I4/mmm Ba2ZnN2(110) on Pn-3m Cu2O(110); r²SCAN+rVV10; work of interfacial separation 1.87 J m-2; shortest interatomic distance across the interface 1.86 Å; dipole potential step across the interface -1.53 eV
MgRh<sub>4</sub>B<sub>4</sub> in P4<sub>2</sub>/nmc; r²SCAN; N(E<sub>F</sub>) 0.25 per eV per atom
Ge<sub>4</sub>Te<sub>2</sub>SeS in Fmm2; r²SCAN+rVV10; NN Ge–S separation 2.44 Å; NN Ge–Se separation 2.70 Å; NN Ge–Te separation 2.76 Å
SrPdTl2 in Cmcm; r²SCAN; DOS at the Fermi level (SOC included) 0.47 per eV per atom
NiAsO<sub>2</sub> in R-3m; r²SCAN+U; Im ε<sub>inter</sub> at ħω = 0.5 eV 16; Im ε<sub>inter</sub> at ħω = 0.75 eV 18; Im ε<sub>inter</sub> at ħω = 1 eV 14; Im ε<sub>inter</sub> at ħω = 1.25 eV 11; Im ε<sub>inter</sub> at ħω = 1.5 eV 10; Im ε<sub>inter</sub> at ħω = 2 eV 7.2
Ca2ScTcO6 in P21/c; r²SCAN; atomic volume 11.9 Å^3/atom
Zr2NbSb in Ama2; LDA (remark: doubtful: it includes the strain energy of another functional's geometry); formation enthalpy -0.36 eV/atom
Si2N2O, C migration by the vacancy mechanism, orthorhombic, on N's site, paired with a vacancy of N, charge 0; RPA+ on HSE06's orbitals (remark: this method missed its lab check); migration energy E<sub>m</sub> parallel to [0 0 1] 5.67 eV
copper(II) nitrate (Cu(NO<sub>3</sub>)<sub>2</sub>) in P-1; r²SCAN+rVV10; vibrational free energy F<sub>vib</sub> at T = 50 K 105 meV atom⁻¹; vibrational free energy F<sub>vib</sub> at T = 100 K 103 meV atom⁻¹; vibrational free energy F<sub>vib</sub> at T = 200 K 94 meV atom⁻¹; vibrational free energy F<sub>vib</sub> at T = 298 K 80 meV atom⁻¹; vibrational free energy F<sub>vib</sub> at T = 1000 K -142 meV atom⁻¹
TiCoRuGa in F-43m; r²SCAN; formation enthalpy -0.60 eV/atom
Pd2Zn3 in R-3m; r²SCAN; atomic volume 14.0 Å^3/atom
Al<sub>2</sub>SbAs in I-42d, Ti-for-Al substitution (Ti<sub>Al</sub>); r²SCAN+rVV10, against HSE06's band edges; donor ionization energy 1.18 eV; acceptor energy level E<sub>A</sub> measured from the top of the valence band 1.38 eV; deepest defect energy level (above the VBM or below the CBM, whichever is closer) 0.65 eV
La3AgGeS7 in P63, holes; HSE06+SOC; maximum PF/τ at room temperature 7.2 ×10¹⁰ W/(m K² s); maximum PF/τ at 600 K 13 ×10¹⁰ W/(m K² s); maximum PF/τ at 900 K 15 ×10¹⁰ W/(m K² s)
MgGaRhO<sub>4</sub> in Imma; r²SCAN; electric field gradient (EFG) V<sub>zz</sub> at magnesium nuclei 0.87 ×10²¹ V/m²; Mg quadrupolar asymmetry parameter η<sub>Q</sub> 0.43; Mg quadrupolar coupling magnitude 4.18 MHz; highest Mg NQR frequency 1.21 MHz; electric field gradient (EFG) V<sub>zz</sub> at gallium nuclei -3.76 ×10²¹ V/m²; Ga quadrupolar asymmetry parameter η<sub>Q</sub> 0.37
FrFe<sub>2</sub>Te<sub>3</sub> in Cmcm; r²SCAN+rVV10; E_above_hull 0.0 meV atom⁻¹; theoretical density 5.94 g/cc; formation energy with SOC -0.494 eV/atom
MgHfMoO<sub>6</sub> in P4<sub>2</sub>nm, O vacancy (V<sub>O</sub>), site 4c at 0.21 0.21 0.17; DD-RSH-CAM (remark: further charges may be stable); (2+/+) defect level above the top of the valence band 2.78 eV; (2+/+) defect level below the bottom of the conduction band 1.08 eV
SrCo<sub>2</sub>AsP in I4mm; r²SCAN; plasma frequency 4.05 eV; root-mean-square Fermi velocity 4.68 ×10⁵ m/s; product of electrical resistivity ρ and carrier mean free path λ 14.7 ×10⁻¹⁶ Ω m²; lowest Drude plasma frequency 2.44 eV; largest principal plasma frequency 4.65 eV; ρλ product along the best axis 11.4 ×10⁻¹⁶ Ω m²
Al2TeS2 in I41md; DD-r²SCANH with spin-orbit coupling; calculated band gap 4.09 eV
Rb2PtCl2F4 in I4/mmm; r²SCAN; basal-plane hole effective mass 3.8 m0; hole mass parallel to the c-axis 2.3 m0
TiIr<sub>7</sub> in Fm-3m, +2% biaxial strain in the (001) plane; PET-OMat-S (machine-learned potential); atomic volume 14.9 Å^3/atom
La8MgAg2 in C2/m; r²SCAN; hyperbolic window width 0.00 eV; average interband ε₂ between 800 and 2500 nm 53
PdTi2Se6 in C2/m; r²SCAN+rVV10; bare Drude plasma energy 2.28 eV; smallest principal Drude plasma energy ħω_p 0.70 eV; energy of the lowest-lying plasmon 7.49 eV; percentage of solar radiation absorbed by an opaque slab 58 %; VLT (10 nm film) 38 %; hyperbolic window width 0.19 eV
AgCuMnCl<sub>6</sub> in P-31c; r²SCAN+U; magnetization 0.18 T; spin polarisation at the Fermi level 100 %
CsRb3K2I6 in C2/m; r²SCAN+rVV10; atomic volume 48.2 Å^3/atom